DFT results

| Crystal | Space group | Functional | Result |
|---|---|---|---|
| Cu3Ti | Fm-3m, no. 225 | MACE-MPA-0 (machine-learned potential) | unit cell volume (16 atoms) 210.6 Å³ |
| CuPt | P-6m2, no. 187 | PW91 | unit-cell volume (Z = 1) 28.17 Å³ |
| CuGa2Zn | Cmcm, no. 63 | HSE12+SOC | cell volume (16 atoms) 252.2 Å³; volume per atom 15.76 Å³ |
| Ag2PoAt | P-1 | r²SCAN+rVV10 | volume of the unit cell (Z = 2) 248.2 Å³ |
| HgSe2Zn | C2/m, no. 12 | rev-vdW-DF2 | cell volume 353.9 Å³; number of atoms in the cell 16 |
| Ga2MgS2Se2 | P1, no. 1 | DFT-HSE06 | cell volume V (7 atoms) 168.9 Å³ |
| Te4W3 | P6_3/m, no. 176 | SOGGA | conventional cell volume (14 atoms) 319.8 Å³ |
| Ga2MgSe4 | R3m, no. 160 | DFT-r2SCAN | volume of the unit cell (hexagonal axes) 958.0 Å³; number of atoms in the cell 42 |